formula & space group & theory & remark & result \\
\hline
NbTaMo4 & Cmmm & PET-OMat-S (machine-learned potential) & - & unit cell volume 198.3 Å³; number of formula units Z 2 \\
Sc$_{2}$In$_{2}$GaN$_{5}$ & Immm, No. 71 & DFT (PBEsol) & - & unit cell volume 228.5 Å³; number of formula units Z 2; volume per atom 11.43 Å³ \\
PtPdNi$_{2}$ & R3m, No. 160 & DFT (r2SCAN) & - & unit cell volume (hexagonal axes) 158.8 Å³; number of formula units Z 3 \\
AgCuSn2 & P-3m1 & PET-OMat-S (machine-learned potential) & - & unit cell volume 87.02 Å³; number of atoms in the cell 4; volume per atom 21.75 Å³ \\
NiAgCu & P3m1, No. 156 & DFT (PBEsol) & - & unit cell volume 38.64 Å³; number of formula units Z 1 \\
ordered Sn$_{0.75}$Ge$_{0.25}$Se$_{2}$ & P2/m, No. 10 & PBE+D3(BJ) & - & unit cell volume (12 atoms) 296.0 Å³; volume per atom 24.67 Å³ \\
In8O8Te3S & P4/mmm & MACE-MPA-0 (machine-learned potential) & - & unit cell volume 348.1 Å³; number of formula units Z 1 \\
Mg$_{3}$Zn$_{3}$Se$_{5}$Te & P3m1, No. 156 & PET-OMat-S+D3(BJ) (machine-learned potential) & - & unit cell volume 302.7 Å³; number of atoms in the cell 12 \\
Fe$_{3}$C$_{2}$ & Cmcm, No. 63 & DFT (PBEsol) & - & unit cell volume (Z = 4) 165.5 Å³; volume per atom 8.277 Å³ \\
ZnSe2 & P-421m & DFT (r2SCAN) & - & unit cell volume 154.2 Å³; number of atoms in the cell 6; volume per atom 25.70 Å³ \\
NiIrP6 & Pn-3 & DFT (r2SCAN) & - & unit cell volume (Z = 4) 500.5 Å³ \\
Cr$_{2}$ZrO$_{8}$ & P$\bar{3}$m1, No. 164 & DFT (r2SCAN) & - & unit cell volume (Z = 1) 166.1 Å³ \\
Sc$_{3}$InAlN$_{5}$ & Imm2, No. 44 & PET-OMat-S (machine-learned potential) & - & unit cell volume 225.3 Å³; number of formula units Z 2 \\
Ta5Ge3B & P63/mcm & DFT (r2SCAN) & - & unit cell volume (18 atoms) 272.5 Å³ \\
ScSiS$_{3}$ & P$\bar{3}$1m, No. 162 & r²SCAN+rVV10 & - & unit cell volume 213.7 Å³; number of formula units Z 2 \\
Ag2Cu3Zn & P4/mmm & DFT (r2SCAN) & - & unit cell volume 82.51 Å³; number of formula units Z 1 \\
GeHf$_{3}$O$_{8}$ & P2/m, No. 10 & TM & - & unit cell volume 140.8 Å³; number of atoms in the cell 12; volume per atom 11.73 Å³ \\
CaGaSnH & P3m1, No. 156 & PET-OMAD-S (machine-learned potential) & - & unit cell volume 77.90 Å³; number of atoms in the cell 4 \\
MgGe$_{6}$ & Cmcm, No. 63 & hybrid DFT (HSE06) & doubtful: it relaxed to a cell whose proportions differ from the given one's by over 8% & unit cell volume 616.2 Å³; number of atoms in the cell 28 \\
LuMn$_{6}$Sn$_{4}$Ge$_{2}$ & P6/mmm, No. 191 & DFT (PBE) & - & unit cell volume 212.7 Å³; number of formula units Z 1 \\
Fe$_{6}$SbSi & P4/mmm, No. 123 & SOGGA11 & - & unit cell volume 102.4 Å³; number of atoms in the cell 8; volume per atom 12.80 Å³ \\
Al$_{4}$BN$_{4}$As & R3m, No. 160 & r²SCAN+rVV10 & - & unit cell volume (hexagonal axes, 30 atoms) 350.8 Å³ \\
CuSn$_{2}$ & Fm$\bar{3}$m, No. 225 & hybrid DFT (HSE06) & - & unit cell volume (Z = 4) 269.5 Å³; volume per atom 22.46 Å³ \\
GdVO$_{3}$ & Pnma, No. 62 & r²SCAN+U & - & unit cell volume 230.6 Å³; number of formula units Z 4; volume per atom 11.53 Å³ \\